{"compound": "CaCrMnP2", "space_group": "I-4m2", "method": "HSE06", "remark": "doubtful: it relaxed to a cell whose proportions differ from the given one's by over 8%", "minimum optical phonon frequency ω_min at the Γ point (imaginary modes negative) [1/cm]": 130.3}
{"compound": "Sn2S3Se", "space_group": "C2/m", "system": "ε_biax = +2% in the (001) plane, all other strains zero", "method": "rev-vdW-DF2", "ΔE vs. the undeformed cell [meV per atom]": 5.358, "mean in-plane normal stress in the tension-positive convention [GPa]": 1.771}
{"compound": "zinc-blende InP", "space_group": "F-43m", "system": "Al hopping between interstitial positions, +1 charge state", "method": "r2SCAN", "E_m (3D) [eV]": 0.88}
{"compound": "Sc12Co5Bi", "space_group": "Immm", "method": "r2SCAN", "mean Sc Bader volume [Å3]": 14.1, "mean Co Bader volume [Å3]": 26.4, "mean Bi Bader volume [Å3]": 41.8}
{"compound": "Mg11In9Ga4", "space_group": "Cmmm", "method": "r2SCAN", "average Bader charge of Mg [e]": 1.47, "average Bader charge of In [e]": -1.10, "average Bader charge of Ga [e]": -1.55}
{"compound": "non-crystalline La0.81Al0.19O1.5", "method": "r²SCAN+rVV10", "remark": "a learned potential made the glass", "Cahill-Pohl minimum thermal conductivity at 300 K [W m⁻¹ K⁻¹]": 0.76, "κ_min (Cahill-Pohl, high-T limit) [W m⁻¹ K⁻¹]": 0.83, "longitudinal wave velocity [km s⁻¹]": 4.80, "shear sound velocity [km s⁻¹]": 2.39}
{"compound": "Ti3GaC2 MAX phase", "method": "HSE06 + spin-orbit coupling", "Seebeck coefficient α at 300 K without doping [μV/K]": 8, "Seebeck coefficient α at 600 K without doping [μV/K]": 15, "Seebeck coefficient α at 900 K without doping [μV/K]": 19}
{"compound": "In2Al2PAs3", "space_group": "Cm", "method": "SCAN+rVV10", "average volume per atom [Å3/atom]": 24.5}
{"compound": "ZnMnAlS4", "space_group": "Imma", "method": "r2SCAN", "rms vibrational amplitude of Al in the a direction at 298 K [Å]": 0.101, "root-mean-square displacement of aluminum atoms along b at 298 K [Å]": 0.090, "root-mean-square displacement of aluminum along the c axis at 298 K [Å]": 0.090, "rms vibrational amplitude of S in the a direction at 298 K [Å]": 0.096, "root-mean-square displacement of sulfur atoms along b at 298 K [Å]": 0.088, "root-mean-square displacement of sulfur along the c axis at 298 K [Å]": 0.086}
{"compound": "SnO2(101)/Sr3V2O8(0001) interface", "method": "r²SCAN+rVV10 with HSE06 band edges", "valence band lineup (SnO2 measured from Sr3V2O8) [eV]": 0.985, "conduction band lineup (SnO2 measured from Sr3V2O8) [eV]": -1.40}
{"compound": "TaWMo4", "space_group": "C2/m", "method": "PBEsol", "average volume per atom [Å3/atom]": 15.7}
{"compound": "U2CoS5", "space_group": "C2/c", "system": "+3% (001) biaxial strain", "method": "PET-OMat-S (machine-learned potential)", "ΔE vs. the undeformed cell [meV per atom]": 10.39, "mean in-plane normal stress in the tension-positive convention [GPa]": 2.764}